DFT results

Calculations on Sc4Ti2MgZnN2 [I4/mmm] with DFT (LDA) yield a cell volume V of 310.2 Å³ and a number of atoms in the cell of 20.

Calculations on monoclinic ordered Mg₀.₅Zn₀.₅S [Cm] with DFT (r2SCAN) yield a cell volume V of 337.4 Å³ and a number of atoms in the cell of 16.

Calculations on monoclinic VGa₂CoTe₆ [Pc] with r2SCAN+rVV10 yield a cell volume V (20 atoms) of 536.4 Å³ and a volume per atom of 26.82 Å³.

Calculations on C18H24N2O4 [P-1] with r2SCAN+D3(BJ) yield a cell volume V of 408.8 Å³, a number of atoms in the cell of 48 and a volume per atom of 8.517 Å³.

With DFT (r2SCAN), we obtain for monoclinic In₃Fe₂La₃ [C2/m] a cell volume V of 414.9 Å³, a number of atoms in the cell of 16 and a volume per atom of 25.93 Å³.

Calculations on PbGeH8 [Amm2] with DFT (LDA) yield a cell volume V of 184.5 Å³ and a number of atoms in the cell of 20.

With PBE+D3(BJ), we obtain for trigonal SbTaAs₂Cl₂ [P3m1] a cell volume V (Z = 1) of 135.4 Å³.

Calculations on Mg3Au2In [P4/mmm] with hybrid DFT (HSE06) yield a cell volume V (6 atoms) of 116.1 Å³.